{"compound": "Mg2SnGeAs3P", "space_group": "P1", "method": "DFT-r2SCAN", "average ε∞": 9.462, "long-wavelength index of refraction (isotropic average)": 3.076}
{"compound": "K2NaSb", "space_group": "F-43m", "method": "DFT-PBEsol", "remark": "doubtful", "average ε∞": 8.024, "long-wavelength index of refraction (isotropic average)": 2.833}